Cs8Zr4Ti6Ge6O35Te (space group P1) / r2SCAN / total magnetic moment per formula unit: 0.00 μB
V2Fe5SiB2 (space group P4/mbm, No. 127) / r2SCAN / magnetic moment: 0.00 μB per formula unit
CuRhBr6 (space group C2/m, No. 12) / r2SCAN+rVV10 / magnetic moment per formula unit: 0.00 μB
SrFeAlO4 (space group C2/m) / r2SCAN+U+rVV10 / magnetic moment per formula unit: 0.00 μB
BaAgSb (space group P63/mmc, No. 194) / HSE06 / net magnetic moment: 0.00 μB/formula unit
LuRe2BC (space group Cmcm, No. 63) / LDA / magnetic moment: 0.00 μB per formula unit
Cu2GaBSe4 (space group I-4, No. 82) / HSE06 / total spin moment: 0.00 μB per formula unit
La2NiTiO6 (space group R-3, No. 148) / HSE06 (remark: not the ground state) / magnetic moment: 2.0 μB/formula unit
Sr3Ni2O5 (space group Cmmm, No. 65) / r2SCAN / total magnetic moment per formula unit: 0.09 Bohr magnetons
CsTa3Te3 (space group Immm, No. 71) / r2SCAN+rVV10 / total magnetic moment: 0.00 μB/formula unit
LuPt2Si2 (space group I4/mmm, No. 139) / r2SCAN / magnetic moment per formula unit: 0.00 μB
strontium monoxide (space group P63/mmc, No. 194) / r2SCAN / magnetic moment: 0.00 μB per formula unit
RuCu4Ni4 (space group I4/mmm) / LDA (VWN) (remark: another spin order may be lower) / magnetic moment: 3.04 μB/formula unit
Fe7Co (space group Im-3m, No. 229) / r2SCAN / total magnetic moment per formula unit: 20.19 μB
D022 VPd3 / LDA (VWN) / magnetic moment per formula unit: 0.00 μB
Co5Pt3Ni2 (space group P4/mmm, No. 123) / rSCAN (remark: another spin order may be lower) / magnetic moment: 12.26 μB/formula unit
CaLaNSe (space group R3m, No. 160) / r2SCAN / total spin moment per formula unit: 0.00 μB
RhSeSO8 (space group Cm, No. 8) / PBEsol+SOC (remark: another spin order may be lower) / total magnetic moment per formula unit: 0.99 μB
TlOCl (space group P4/nmm) / r2SCAN+rVV10 / total magnetic moment per formula unit: 0.00 μB
CoNiH2 (space group P4/mmm, No. 123) / r2SCAN / total moment μ_tot: 0.00 μB per formula unit
titanium orthosilicate (space group I41md, No. 109) / HSE06 / total magnetic moment per formula unit: 0.00 μB
strontium thorate (space group R3c, No. 161) / r2SCAN / total spin moment: 0.00 μB per formula unit
Rb2CaAu2H2 (space group I4/mmm, No. 139) / r2SCAN / total magnetic moment: 0.00 μB/formula unit
Sr2PaP3 (space group C2/m, No. 12) / r2SCAN+rVV10 / net moment: 0.00 μB/formula unit